rhombohedral BaSnF₆(10-10) grown on cubic Si(100); r2SCAN+rVV10 with HSE06 band edges; VBM of BaSnF₆ relative to Si: -6.61 eV; CBM of BaSnF₆ relative to Si: 0.0284 eV
IrCoPrO₆ (P312, trigonal); r2SCAN+U (remark: 4f levels left out); calculated band-gap energy: 0.7 eV